compound & symmetry & system & method & remark & result \\
\hline
AsP$_2$S$_3$Th$_6$ & C2/m & - & r2SCAN & - & Fermi-level DOS including spin-orbit effects 0.54 per eV per atom \\
GaN & - & cadmium–vacancy defect pair (CdGa–VGa) & r2SCAN & Cd_Ga–v_Ga(-4) may not be converged; Cd_Ga–v_Ga can rearrange into a lower defect & (−3/−4) CTL above the VBM 2.53 eV \\
B$_2$CrW$_2$ & P4/mbm & - & r2SCAN & - & maximum local spin magnetic moment μ$_{spin}$ within a sphere 0.60 Bohr magnetons \\
O$_4$SeYb & Cmcm & - & HSE06 & - & computed E$_g$^dir 0.77 eV; computed energy gap including spin-orbit interaction 0.27 eV; computed E$_g$^dir (with SOC) 0.27 eV \\
BiK$_6$Na$_6$Sb$_3$ & Cm & - & r2SCAN & - & mean atomic volume 36.0 A^3/atom \\
Na$_5$NiO$_2$S & P4/mmm & - & r2SCAN & - & EFG V$_{zz}$ (Ni) -17.7 ×10²¹ V/m²; EFG asymmetry parameter η at the Ni site 0.87; magnitude of the Ni quadrupole coupling constant 69.2 MHz; frequency of the uppermost Ni NQR line 38.8 MHz; EFG V$_{zz}$ (O) -4.13 ×10²¹ V/m²; EFG asymmetry parameter η at the O site 0.20 \\
LaCuAl2Ga & I4mm & -1.5% biaxial strain in the (001) plane & PBEsol & - & density of states within about 0.2 eV of the Fermi energy 0.276 states/eV per atom; total energy per atom referenced to zero strain 3.527 meV per atom; avg. in-plane stress (+ = tension) -1.985 GPa \\
Sc2SnGeO7 & Cm & - & r2SCAN & - & formation enthalpy -2.69 eV per atom \\
Au3Cu on 3C-SiC(110) & - & - & r2SCAN & - & specific interfacial energy 1.92 J m-2 \\
Mg3Pt3Ga2 & P63/mcm & - & r2SCAN & - & absorptive part of the interband relative permittivity at 3 eV 7.1; absorptive part of the interband relative permittivity at 5 eV 6.1 \\
CoReRhSi & F$\bar{4}$3m & - & r2SCAN+rVV10 & doubtful: it includes the strain energy of another functional's geometry & formation enthalpy 0.11 eV per atom \\
CeCs$_2$Li$_2$S$_4$ & C2/m & - & r2SCAN+rVV10 & - & S 3p-band center vs. VBM (occupied states) -1.25 eV \\